Computed values

r2SCAN meta-GGA gives ScHf2Fe9 [R-3m] a saturation magnetization of 1.26 T and a spin polarization at EF of -28 %.